DFT results

| compound | symmetry | system | functional | remark | result |
|---|---|---|---|---|---|
| C9H6O | P212121 | - | r2SCAN+rVV10 | - | hole mass (along c) 0.80 m_e; hole mass (along a) 1.6 m_e |
| 4H-SiC | - | Cr_{i} | DD-RSH-CAM | - | zero phonon line (electron capture at charge +2) 1.79 eV; relaxation energy (electron capture at charge +2) 0.37 eV; mean phonon energy (electron capture at charge +2) 96 meV; lower bound on the Huang Rhys factor (electron capture at charge +2) 3.9; classical barrier to nonradiative capture (electron capture at charge +2) 1.35 eV; emission peak if radiative (electron capture at charge +2) 1.42 eV |
| lanthanum scandium niobium sulfide LaSc2NbS6 | C2/m | - | r2SCAN+rVV10 | - | formation energy -2.02 eV/atom |
| barium tin telluride BaSn2Te3 | P-3m1 | (11-20) surface, 9.2 Å film | DFT-PBEsol | - | calculated smallest direct gap 1.273 eV |
| MgPd (110)/BiOF (001) interface | - | - | r2SCAN+rVV10 | this method failed a lab check: work of separation | work of separation 0.817 J/m² |
| calcium iridium silicide Ca2IrSi | R3m | - | r2SCAN+rVV10 | - | wavelength (dip in reflectance) 720 nm; reflectance (dip in reflectance) 39 % |
| NaPr2(SO4)2F3 | C2/c | - | DFT-r2SCAN | - | rms displacement along one axis at 298 K (Na) 0.135 Å; rms displacement along one axis at 298 K (Pr) 0.071 Å; rms displacement along one axis at 298 K (S) 0.072 Å; rms displacement along one axis at 298 K (O) 0.104 Å; rms displacement along one axis at 298 K (F) 0.102 Å |
| Mg2Hg2SSe3 | P3m1 | - | DFT-PBEsol | - | bulk modulus 51 GPa |
| cesium copper fluoride CsCuF4 | I4/mcm | - | DFT-r2SCAN | - | field gradient Vzz (Cs) -5.55 ×10²¹ V/m²; field gradient's asymmetry (Cs) 0.00; quadrupole coupling size (Cs) 0.460 MHz; highest NQR line (Cs) 0.099 MHz; field gradient Vzz (Cu) -21.3 ×10²¹ V/m²; field gradient's asymmetry (Cu) 0.01 |
| Zn2MoO4(SeO3) | P21 | - | DFT-r2SCAN | signs depend on the cell's orientation | Pockels coefficient (r61) 0.42 pm/V; Pockels coefficient (r22) 0.05 pm/V |
| (110)-oriented quadruple perovskite PrCu3Ru4O12 surface | - | top layer a half layer of O, then 2 O and O and, on the other side, top layer a half layer of O, then O | DFT-r2SCAN | - | mean surface energy 1.56 J/m²; mean tensile surface stress averaged over directions 1.7 N/m |
| HfAl2Ge | I4/mmm | - | DFT-r2SCAN | - | interband ε2 (3 eV) 28; interband ε2 (5 eV) 11 |